{"compound": "K3CePm2Se6", "space_group": "C2/m", "method": "r2SCAN+rVV10", "site moments without the 4f moments of Pm (Ce) [μB]": 1.01}
{"compound": "CrV(PO4)2F2", "space_group": "P-1, #2", "method": "r2SCAN+U", "magnetisation [T]": 0.21}
{"compound": "PbMgCdCl6", "space_group": "P-31c, #163", "method": "r2SCAN+rVV10", "distance to the next valence band [eV]": 0.35}
{"compound": "Pd2HfTe3", "space_group": "P21/m", "method": "r2SCAN+rVV10", "mean Bader charge (Pd) [e]": -0.39, "mean Bader charge (Hf) [e]": 1.76, "mean Bader charge (Te) [e]": -0.32}
{"compound": "In3B2As5", "space_group": "Imm2, #44", "system": "-1.5% biaxial strain in the (100) plane", "method": "PET-OMAD-S (machine-learned potential)", "energy relative to the unstrained cell [meV/atom]": 4.949, "mean in-plane stress, positive in tension [GPa]": -2.491}
{"compound": "MgScVO4", "space_group": "C2/m, #12", "method": "r2SCAN+U", "electrons per atom (filled shells, Sc 3d)": 1.2, "band centre from the valence band top (filled shells, Sc 3d) [eV]": -4.36, "electrons per atom (filled shells, V 3d)": 3.1, "band centre from the valence band top (filled shells, V 3d) [eV]": -2.25, "electrons per atom (filled shells, O 2p)": 5.1, "band centre from the valence band top (filled shells, O 2p) [eV]": -3.95}
{"compound": "Hf6CoTe2", "space_group": "P-62m, #189", "method": "r²SCAN", "volume [Å³ per atom]": 20.3}
{"compound": "diantimony trisulfide", "space_group": "C2/m, #12", "system": "neutral Vac_S defect, site 4i at 0.15 0 0.17, S-rich", "method": "r2SCAN+rVV10", "formation energy [eV]": 1.52}
{"compound": "CrCu3", "space_group": "Fm-3m, #225", "method": "HSE06", "remark": "not the ground state", "calculated band gap [eV]": 0.00}
{"compound": "Ca2SnP2", "space_group": "Cmc2_1, #36", "method": "r²SCAN", "density [g/cm³]": 3.540, "mean distance to the nearest neighbour [Å]": 2.717, "lattice constant a [Å]": 3.900, "lattice constant b [Å]": 19.74, "lattice constant c [Å]": 6.357, "mean distance from Sn to its 3 nearest neighbours [Å]": 2.582}
{"compound": "Si2GeS6", "space_group": "Fdd2, #43", "method": "LDA", "remark": "doubtful: it includes the strain energy of another functional's geometry", "energy of mixing from GeS2 and SiS2 in the Fdd2 structure [meV/atom]": -6.358}
{"compound": "InBP2", "space_group": "R3m, #160", "method": "PET-OMAD-S (machine-learned potential)", "shear modulus (Hill average) [GPa]": 44.53, "Young's modulus (Hill average) [GPa]": 114.3, "elastic constant C11 [GPa]": 125.2, "elastic constant C12 [GPa]": 50.12, "elastic constant C13 [GPa]": 61.62, "elastic constant C33 [GPa]": 230.3}
{"compound": "Zr4ON", "space_group": "P-3m1, #164", "method": "r²SCAN", "resistivity at 300 K of a square wire 8 nm wide in r2SCAN [μΩ cm]": 49.9}
{"compound": "Ti6Co5Rh", "space_group": "Immm", "method": "r²SCAN", "magnetisation [T]": 0.38, "spin polarisation at Fermi level [%]": 65}
{"compound": "ZnHg4Se2Te3", "space_group": "I-4m2, #119", "method": "PBEsol", "formation energy [eV per atom]": -0.21}
{"compound": "Ba2Sr4Sb3O2", "space_group": "I4/mmm, #139", "method": "r2SCAN+rVV10", "width of hyperbolic range [eV]": 0.00, "mean interband ε2 from 800 to 2500 nm": 4.0}
{"compound": "β-zirconium monosilicide", "method": "r2SCAN + SOC", "remark": "The undoped crystal's own electrons and holes change the coefficient by 10 μV/K or more up to 10²¹ per cm³ at 300 K, up to 10²¹ at 600 K and up to 10²¹ at 900 K, and the second set's often at heavier doping and lower temperature too. Those values, of which some even have their sign reversed, hang on the overlap, and on giving electrons and holes the same relaxation time. HSE06 gives these bands no gap", "undoped Seebeck coefficient (c, 300 K) [μV/K]": -10, "undoped Seebeck coefficient (c, 600 K) [μV/K]": -18, "undoped Seebeck coefficient (c, 900 K) [μV/K]": -25}
{"compound": "Pa2PuS6", "space_group": "C2/m, #12", "method": "r2SCAN+rVV10", "states at the Fermi level [per eV per atom]": 0.68}
{"compound": "NbWCu2Al4", "space_group": "C2", "method": "r²SCAN", "lattice constant a [Å]": 5.198, "lattice constant b [Å]": 15.61, "lattice constant c [Å]": 8.620, "density [g/cm³]": 7.291, "mean distance to the nearest neighbour [Å]": 2.574, "β of the conventional cell [°]": 90.00}
{"compound": "Y3Sc2InN6", "space_group": "C2/m, #12", "method": "r²SCAN", "lowest optical phonon at the zone centre (negative if imaginary) [cm⁻¹]": 40.25}
{"compound": "NaLiTa2S4", "space_group": "P-3m1, #164", "system": "-1% biaxial strain in the (0001) plane", "method": "mBEEF", "calculated band gap [eV]": 0.90}
{"compound": "CuC10O2N2H8S2", "space_group": "P-1, #2", "method": "r2SCAN+rVV10", "electrons per atom (filled shells, N 2p)": 2.3, "band centre from the valence band top (filled shells, N 2p) [eV]": -7.08, "electrons per atom (filled shells, H 1s)": 0.6, "band centre from the valence band top (filled shells, H 1s) [eV]": -6.69, "electrons per atom (filled shells, Cu 3d)": 9.3, "band centre from the valence band top (filled shells, Cu 3d) [eV]": -2.64}
{"compound": "CaBi4S7", "space_group": "Cm", "system": "holes", "method": "HSE06 + SOC", "Seebeck coefficient at 900 K (doping 1e+18 per cm³) [μV/K]": 588, "Seebeck coefficient at 900 K (doping 1e+19 per cm³) [μV/K]": 492, "Seebeck coefficient at 900 K (doping 1e+20 per cm³) [μV/K]": 301, "Seebeck coefficient at 900 K (doping 1e+21 per cm³) [μV/K]": 126}
{"compound": "PbFCl-type BaFCl", "system": "+2.4% shear strain between [001] and [110]", "lab value": "unstrained BaFCl (tetragonal, P4/nmm): refractive index = 1.64 (at 589 nm, single index listed)", "method": "PBEsol", "lowest optical phonon at the zone centre (negative if imaginary) [cm⁻¹]": 80.22, "mean electronic relative permittivity": 3.068, "long-wavelength refractive index (mean over directions)": 1.752}